Computed values

According to DFT (r2SCAN), AlP2 (Pa-3, cubic) has a volume per atom of 18 Å³ per atom.
At the DFT-PBE level, Pd (Fm-3m, cubic) (P = 8 GPa) shows a computed band gap of 0.0 eV. Experimentally, Pd (Fm-3m) at ambient pressure has a band gap of 0 eV (a metal, no gap).
At the PET-OMAD-S (machine-learned potential) level, zinc-blende ZnS (F-43m, cubic) shows a Hill-averaged shear modulus G_H of 33.33 GPa, a Hill Young's modulus E_H of 87.21 GPa, a C11 of 102.4 GPa, a C12 of 62.42 GPa, a C44 of 46.96 GPa and a ν_H of 0.308. As measured, it has a shear modulus of 31.5 GPa (sphalerite, 298 K, isotropic average), a Young's modulus of 75 GPa (zincblende), a C11 of 104 GPa (cubic, single crystal), a C12 of 65 GPa (cubic, single crystal), a C44 of 46.2 GPa (cubic ZnS structure) and a Poisson's ratio of 0.29 (sphalerite, CVD material).
According to DFT (r2SCAN), Ti2GaN MAX phase has a D_calc of 5.78 g/cm3, a decomposition energy ΔE_d (compound minus competing phases) of -48 meV per atom, an E_coh of 5.57 eV per atom and a N(E_F) of 0.41 per eV per atom. As measured, Ti2GaN (P63/mmc) has a density of 5.73 g/cm³ (hexagonal, from lattice parameters).
At the DFT (r2SCAN) level, Pt3Al (R-3c) shows a magnetic moment per atom of 0.0 μB/atom.
According to DFT-PBE, BaPbTi2O6 (R3m, rhombohedral) has a static dielectric constant of 105.
At the r2SCAN+U level, MnTaO3F (Pc, monoclinic) shows a magnetic moment per atom of 0.0 μB/atom.
At the DFT (r2SCAN) level, TbMgNi2Sb2 (P-4m2) shows a volume per atom of 20 Å³ per atom.